Task: estimate the r2SCAN+rVV10 result for FeInIrS5 (P3m1, no. 156).
Answer: magnetic moment 0.00 μB/formula unit

Q: What does DFT (r2SCAN) give for MgCuAl (Cmcm)?
A: The magnetic moment is 0.00 μB/formula unit.

Q: What does DFT (PBEsol) give for BiGaTeO6 (P312, no. 149)?
A: The magnetic moment per formula unit is 0.00 μB.

Task: estimate the DFT (r2SCAN) result for ZnGeF4 (P-1).
Answer: total spin moment 0.00 μB per formula unit